Computed values

Compound	Space group	System	Method	Remark	Result
V5W6Mo	Immm	-	r2SCAN meta-GGA	-	DOS(E_F) (with SOC) 0.57 per eV per atom
Sr₂Ta₂O₇(010) [Cmcm] covered by SrF₂(110) [Fm3̄m]	-	-	r2SCAN+rVV10 with HSE06 band edges	-	ΔE_v (film relative to the substrate) -2.62 eV; ΔE_c (film relative to the substrate) 2.09 eV
BaLaCuTeSe₂	Pnma, #62	-	r2SCAN+rVV10 shifted to the HSE06 gap	-	refractive index at 589 nm for light polarized along a 3.28; b-axis refractive index at 589 nm 3.18; refractive index n in the crystallographic c direction at λ = 589 nm 3.22
normal spinel Mg₂TiO₄	-	electrons	r2SCAN with spin–orbit coupling	The electrons are so heavy that they may hop rather than move in bands, which the calculation assumes	peak relaxation-time-normalized power factor at 300 K 20 ×10¹⁰ W/(m K² s); peak relaxation-time-normalized power factor at 600 K 18 ×10¹⁰ W/(m K² s); peak relaxation-time-normalized power factor at 900 K 16 ×10¹⁰ W/(m K² s)
AlBiO₃	C2/m, #12	under biaxial strain of -1% in the (001) plane	DFT (PBEsol)	-	ΔE vs. the undeformed cell 1.227 meV per atom; average in-plane normal stress (+ tensile, − compressive) -1.600 GPa
ordered PbSe₀.₆Te₀.₄(010)	Immm, #71	thickness t = 9.4 Å	HSE06 hybrid DFT	-	calculated E_g 1.06 eV
Cs2P2SO5	Imm2	-	DFT (PBEsol)	-	cell volume per atom 23.4 Å3/atom
Ag3SeS	C2/m	-	r2SCAN meta-GGA	-	Im ε_inter at ħω = 3 eV 3.6; Im ε_inter at ħω = 5 eV 7.2